CdSnO3 (R-3c) was studied in SevenNet-0+D3(BJ) (machine-learned potential), where its lowest q = 0 optical phonon frequency ν_opt (minus sign if imaginary) equals -65.91 cm-1.
MgIr₃P₂ (C2/m, No. 12) was studied in r2SCAN meta-GGA, where its CIE L* equals 74, its a* (CIELAB colour) equals 1, its yellowness (b*) equals 2 and its C*_ab equals 3.
Within isotropic Eliashberg theory in r2SCAN, Tm6YS8 (Fm-3m) is found to have an isotropic Eliashberg T_c of 0.3 K.
Within r2SCAN+rVV10 with HSE06 band edges, an Y vacancy defect (Vac(Y)) in CsYCdSe₃ (Cmcm, No. 63) (remark: further charges may be stable) is found to have an E_ZPL (electron capture, initial charge -2) of 1.59 eV, a lattice reorganization energy λ (e⁻ capture, initial q = -2) of 0.73 eV, a mean energy of the phonons coupled to electron capture by a center of charge -2 of 15 meV, a Huang–Rhys factor S (lower bound, electron capture, q = -2) of 50.0, a classical electron capture barrier ΔE_b (initial charge -2) of 0.25 eV and an emission peak energy for radiative electron capture in charge state -2 of 0.86 eV.
CuMnSbO₆ (P4₂nm, No. 102) was studied in r2SCAN+U and HSE06, where its maximum longitudinal piezoelectric modulus e equals 0.06 C m⁻², its maximum d_33 over all directions equals 0.2 pC/N, its highest shear-mode piezoelectric charge coefficient equals 0.6 pC/N, its hydrostatic charge coefficient d_h (absolute value) equals 0.0 pC/N, its largest longitudinal piezoelectric voltage constant equals 1.6 mV m/N and its largest squared electromechanical coupling coefficient for thickness vibration equals 0.0 %.
Mobile electrons in AgBiMo₂O₈ (I-4, No. 82) was studied in r2SCAN + SOC, where its thermopower at 900 K for a doping level of 1e+18 cm⁻³ equals -755 μV/K, its thermopower at 900 K for a doping level of 1e+19 cm⁻³ equals -556 μV/K, its thermopower at 900 K for a doping level of 1e+20 cm⁻³ equals -359 μV/K and its thermopower at 900 K for a doping level of 1e+21 cm⁻³ equals -167 μV/K.
BaV₁₀O₁₅ (Cmce, No. 64) was studied in r2SCAN+U, where its average Ba vibrational frequency ω_av equals 83 cm-1, its average V vibrational frequency ω_av equals 288 cm-1 and its average O vibrational frequency ω_av equals 451 cm-1.
Within r2SCAN meta-GGA, CaSnRuO₆ (P-31c, No. 163) (at a temperature of 600 K) (remark: metallic, and in good metals electrons carry most of the heat; the lattice part leaves out scattering by electrons, so may be too high) is found to have a phononic part of the thermal conductivity for heat flow along the crystallographic a axis of 2.8 W/(m K), a LTC along the b-axis of 2.8 W/(m K) and a c-axis lattice thermal conductivity of 1.5 W/(m K).